First-principles data

Formula & Space group & System & Functional & Remark & Result \\
\hline
Cs5As2Br12 & R-3m & - & r2SCAN+rVV10 & may be too low, without LO-TO splitting & phonon cut-off frequency ν_max 218 cm^-1 \\
AgYSrTe3 & #11 & - & r2SCAN+rVV10 & - & Ag 4d electron count per atom (filled states) 9.9; VBM-referenced center of mass of the occupied Ag 4d partial DOS -4.29 eV; Y 4d electron count per atom (filled states) 1.9; Te 5s electron count per atom (filled states) 1.8; VBM-referenced center of mass of the occupied Te 5s partial DOS -10.81 eV; Te 5p electron count per atom (filled states) 4.9 \\
Co3ZrSi2 & #12 & - & r2SCAN+rVV10, for the best-conducting or the mean polarisation & above a zero of ε1 at 2.41 eV that is too damped to count & lowest plasmon energy for the most conductive or the average polarisation 19.91 eV \\
TlBa5I5 & C2/m & - & r2SCAN+rVV10 & - & heat of formation -1.5 eV per atom \\
fluorite-type NbH2 & Fm-3m & - & r²SCAN & - & net magnetization 0.0 μB/atom \\
Zn2P2S6 & C2/m & (110) surface, ending in S over Zn, S, S and P, from the bulk band edges & r2SCAN+rVV10 & - & surface EA 3.6 eV \\
AlZnPS & #160 & copper dopant on a zinc site & r2SCAN, against HSE06's band edges & - & acceptor transition level relative to the valence band maximum 1.00 eV; distance of the deepest charge transition level from the closer band edge 1.00 eV \\
Ca4FeN4 & Ibca & (101) surface, ending in half a plane of N over CaN, from the bulk band edges & HSE & - & surface EA 1.7 eV \\